r²SCAN with HSE06 band edges gives the point defect Cl_O in K₂UO₄ (potassium uranate) [#139] (Wyck. 4e, frac. coords [0, 0, 0.15]) (remark: further charges may be stable) a (0/+) donor level above the valence band of 2.40 eV and a (0/+) donor level below the conduction band of 1.52 eV. DFT-HSE06 gives Al on Zn's site next to interstitial H in InGaZnO4 [P2/m] (an ordered alloy) (remark: at or just beyond a band edge in HSE06) a (0/2+) transition level above the valence band of 3.14 eV and a (0/2+) transition level below the conduction band of -0.15 eV. r²SCAN with HSE06 band edges gives interstitial H in BiRhS [P213] a (0/+) donor level above the valence band of 0.93 eV and a (0/+) donor level below the conduction band of 0.01 eV. DD-RSH-CAM predicts that the point defect Li_Zn in ordered Mg₀.₇₅Zn₀.₂₅Te [#215] (remark: further charges may be stable) has a (0/+) donor level above the valence band of 0.42 eV, a (0/+) donor level below the conduction band of 3.05 eV, a (-/0) acceptor level above the valence band of 0.44 eV and a (-/0) acceptor level below the conduction band of 3.03 eV. DFT-HSE06 predicts that the point defect Va_O in Al₂Sr₂O₅ [#46] (Wyckoff site 8c, atomic coordinates 0.01, 0.75, 0.25) (remark: further charges may be stable) has a (+/2+) double donor level above the valence band of 3.04 eV, a (+/2+) double donor level below the conduction band of 1.53 eV, a (0/+) donor level above the valence band of 3.68 eV and a (0/+) donor level below the conduction band of 0.89 eV. r²SCAN with HSE06 band edges gives the point defect P_S in Sc₂S₃ (scandium(III) sulfide) [#12] (Wyckoff 8j, x = 0.25, y = 0.34, z = 0.76) a (-/0) acceptor level above the valence band of 0.74 eV and a (-/0) acceptor level below the conduction band of 1.17 eV. DFT-HSE06 predicts that the point defect F_O in In₂BaO₄ [#11] (Wyck. 2e, frac. coords [0.04, 0.25, 0.69]) has a (0/+) donor level above the valence band of 3.67 eV and a (0/+) donor level below the conduction band of 0.03 eV. DFT-HSE06 gives the point defect Va_Ga in ordered Ga₀.₅Al₀.₅N [#26] a (3-/2-) triple acceptor level above the valence band of 2.80 eV and a (3-/2-) triple acceptor level below the conduction band of 1.58 eV. DFT-HSE06 predicts that B on Si's site next to interstitial H in Si2N2O [Cmc21] (remark: B_Si–H_i(-2) is lower with its parts further apart) has a (2-/0) transition level above the valence band of 4.95 eV and a (2-/0) transition level below the conduction band of 1.66 eV.